Simulation summary

At the DFT-r2SCAN level, ThCu2P2 (space group P-3m1) shows a √⟨u²⟩ per Cartesian component for Th at 0 K of 0.028 Å, a √⟨u²⟩ per Cartesian component for Cu at 0 K of 0.049 Å and a √⟨u²⟩ per Cartesian component for P at 0 K of 0.046 Å. According to r2SCAN+rVV10, ThOTe (space group P4/nmm) has a √⟨u²⟩ per Cartesian component for Th at 0 K of 0.028 Å, a √⟨u²⟩ per Cartesian component for O at 0 K of 0.057 Å and a √⟨u²⟩ per Cartesian component for Te at 0 K of 0.035 Å. At the DFT-r2SCAN level, Li4BiRhO6 (space group C2) shows a √⟨u²⟩ per Cartesian component for Li at 0 K of 0.095 Å, a √⟨u²⟩ per Cartesian component for Bi at 0 K of 0.028 Å, a √⟨u²⟩ per Cartesian component for Rh at 0 K of 0.031 Å and a √⟨u²⟩ per Cartesian component for O at 0 K of 0.057 Å. At the DFT-r2SCAN level, NaAu(SO4)2 (space group P21/c) shows a √⟨u²⟩ per Cartesian component for Na at 0 K of 0.085 Å, a √⟨u²⟩ per Cartesian component for Au at 0 K of 0.035 Å, a √⟨u²⟩ per Cartesian component for S at 0 K of 0.046 Å and a √⟨u²⟩ per Cartesian component for O at 0 K of 0.066 Å. At the r2SCAN+U+rVV10 level, Cs2NaVCl6 (space group Fm-3m) shows a √⟨u²⟩ per Cartesian component for Cs at 0 K of 0.049 Å, a √⟨u²⟩ per Cartesian component for Na at 0 K of 0.070 Å, a √⟨u²⟩ per Cartesian component for V at 0 K of 0.045 Å and a √⟨u²⟩ per Cartesian component for Cl at 0 K of 0.063 Å. According to r2SCAN+rVV10, Ga2TeS2 (space group I41md) has a √⟨u²⟩ per Cartesian component for Ga at 0 K of 0.045 Å, a √⟨u²⟩ per Cartesian component for Te at 0 K of 0.045 Å and a √⟨u²⟩ per Cartesian component for S at 0 K of 0.051 Å. According to DFT-r2SCAN, LaPtSbO6 (space group P312) has a √⟨u²⟩ per Cartesian component for La at 0 K of 0.034 Å, a √⟨u²⟩ per Cartesian component for Pt at 0 K of 0.026 Å, a √⟨u²⟩ per Cartesian component for Sb at 0 K of 0.030 Å and a √⟨u²⟩ per Cartesian component for O at 0 K of 0.055 Å. According to DFT-r2SCAN, Ho6Zn23 (space group Fm-3m) has a √⟨u²⟩ per Cartesian component for Ho at 0 K of 0.034 Å and a √⟨u²⟩ per Cartesian component for Zn at 0 K of 0.046 Å. At the DFT-r2SCAN level, BaNb4O6 (space group P4/mmm) shows a √⟨u²⟩ per Cartesian component for Ba at 0 K of 0.036 Å, a √⟨u²⟩ per Cartesian component for Nb at 0 K of 0.031 Å and a √⟨u²⟩ per Cartesian component for O at 0 K of 0.054 Å. At the DFT-r2SCAN level, LiPrSn (space group P63mc) shows a √⟨u²⟩ per Cartesian component for Li at 0 K of 0.096 Å, a √⟨u²⟩ per Cartesian component for Pr at 0 K of 0.039 Å and a √⟨u²⟩ per Cartesian component for Sn at 0 K of 0.040 Å. At the DFT-r2SCAN level, Ti4C3N (space group Pm-3m) shows a √⟨u²⟩ per Cartesian component for Ti at 0 K of 0.036 Å, a √⟨u²⟩ per Cartesian component for C at 0 K of 0.049 Å and a √⟨u²⟩ per Cartesian component for N at 0 K of 0.049 Å. At the DFT-r2SCAN level, La3Sc5O12 (space group Ia-3d) shows a √⟨u²⟩ per Cartesian component for La at 0 K of 0.033 Å, a √⟨u²⟩ per Cartesian component for Sc at 0 K of 0.041 Å and a √⟨u²⟩ per Cartesian component for O at 0 K of 0.058 Å. At the r2SCAN+U level, CuMn(PO4)2 (space group P21/m) shows a √⟨u²⟩ per Cartesian component for Cu at 0 K of 0.041 Å, a √⟨u²⟩ per Cartesian component for Mn at 0 K of 0.044 Å, a √⟨u²⟩ per Cartesian component for P at 0 K of 0.041 Å and a √⟨u²⟩ per Cartesian component for O at 0 K of 0.059 Å. At the DFT-r2SCAN level, half-Heusler ZrCoAs shows a √⟨u²⟩ per Cartesian component for Zr at 0 K of 0.033 Å, a √⟨u²⟩ per Cartesian component for Co at 0 K of 0.038 Å and a √⟨u²⟩ per Cartesian component for As at 0 K of 0.036 Å. At the DFT-r2SCAN level, Cu2InGaSe4 (space group I-4) shows a √⟨u²⟩ per Cartesian component for Cu at 0 K of 0.054 Å, a √⟨u²⟩ per Cartesian component for In at 0 K of 0.041 Å, a √⟨u²⟩ per Cartesian component for Ga at 0 K of 0.044 Å and a √⟨u²⟩ per Cartesian component for Se at 0 K of 0.042 Å. At the r2SCAN+rVV10 level, Rb2P3 (space group Fmmm) shows a √⟨u²⟩ per Cartesian component for Rb at 0 K of 0.055 Å and a √⟨u²⟩ per Cartesian component for P at 0 K of 0.063 Å.